At the r2SCAN level, tetragonal Al4AuRh5 [P4/mmm, #123] shows a states at the Fermi level per eV per atom of its element (Rh 4d) of 0.43, a states at the Fermi level per eV per atom of its element (Au 5d) of 0.21 and a states at the Fermi level per eV per atom of its element (Al 3p) of 0.096.
At the r²SCAN+rVV10 level, orthorhombic PaCuLiTe3 [Cmcm, #63] shows an electron effective mass of 7.10 m_e.
At the HSE06 level, cubic ZnSr4 [Pm-3m, #221] shows a volume of 51.4 Å³/atom.
According to PBE0, interstitial H complexed with Nb at the Hf position in baddeleyite-type HfO2 has a binding energy (positive if they attract) (Nb_Hf(+1) + H_i(+1) → Nb_Hf–H_i(+2)) of -0.15 eV, a binding energy (positive if they attract) (Nb_Hf(0) + H_i(+1) → Nb_Hf–H_i(+1)) of 0.08 eV, a binding energy (positive if they attract) (Nb_Hf(+1) + H_i(-1) → Nb_Hf–H_i(0)) of 0.88 eV, a binding energy (positive if they attract) (Nb_Hf(0) + H_i(-1) → Nb_Hf–H_i(-1)) of 0.36 eV and a binding energy (positive if they attract) (Nb_Hf(-1) + H_i(-1) → Nb_Hf–H_i(-2)) of -0.12 eV.
At the r2SCAN level, CuAgZn [C2/m] shows a colour CIELAB (L*) of 91, a colour CIELAB (a*) of 3, a colour CIELAB (b*) of 25 and a colour CIELAB (C*) of 26.
At the r2SCAN level, BaZn(CO3)2 [R-3] shows an energy above hull of 25 meV/atom, a cohesive energy of 5.56 eV/atom and a density of 4.32 g/cm³.
According to r²SCAN+SOC, holes in rhombohedral Ca3Si9B36C [R3m, #160] has a Seebeck coefficient at 600 K (doping 1e+18 per cm³) of 649 μV/K, a Seebeck coefficient at 600 K (doping 1e+19 per cm³) of 451 μV/K, a Seebeck coefficient at 600 K (doping 1e+20 per cm³) of 256 μV/K and a Seebeck coefficient at 600 K (doping 1e+21 per cm³) of 77 μV/K.
According to r²SCAN+U shifted to the HSE06 gap, tetragonal MoVGaO6 [P4_2nm, #102] has a refractive index at long wavelengths of 2.58, an electronic permittivity of 6.65, a refractive index at 589 nm of 2.89, a birefringence at long wavelengths of 0.016, a birefringence at 589 nm of 0.052 and an onset of direct absorption at 1 per μm of 2.04 eV.